Q: What does optB88-vdW+SOC give for zinc-blende MnTe (remark: other calculations of this phase find no net moment)?
A: The net magnetisation is 4.92 μB per formula unit.

Task: estimate the DFT (LDA) result for CsMnOsO₆ in No. 162 (remark: another spin order may be lower).
Answer: net magnetisation 1.64 μB per formula unit

Task: estimate the PBEsol+SOC result for ZrNbMn₂ in No. 123.
Answer: net magnetisation 0.42 μB per formula unit

Q: What does DFT (r2SCAN) give for ScTi₃N₃ in No. 8?
A: The net magnetisation is 0.00 μB per formula unit.

Task: estimate the vdW-DF3-opt2 result for LiDyS₂ in No. 164 (remark: 4f moments left out).
Answer: net magnetisation 0.00 μB per formula unit

Q: What does hybrid DFT (HSE06) give for Cs2MnI2Cl4 in I4/mmm?
A: The net magnetisation is 3.00 μB per formula unit.

Task: estimate the DFT (PBE) result for NiFe in No. 221.
Answer: net magnetisation 3.54 μB per formula unit

Q: What does DFT (r2SCAN) give for NdPaO₄ in No. 166 (remark: 4f moments left out)?
A: The net magnetisation is 0.00 μB per formula unit.

Q: What does PBEsol+SOC give for NdRhSi₃ in No. 107 (remark: other calculations of this phase find no net moment)?
A: The net magnetisation is 3.24 μB per formula unit.

Q: What does r2SCAN+rVV10 give for Sc₂Ti₅Ge₂N₁₀ in No. 10?
A: The net magnetisation is 0.00 μB per formula unit.

Task: estimate the hybrid DFT (HSE06) result for InGaO2 in R-3m.
Answer: net magnetisation 0.00 μB per formula unit

Q: What does r2SCAN+rVV10 give for hexagonal YGaO₃ in No. 185?
A: The net magnetisation is 0.00 μB per formula unit.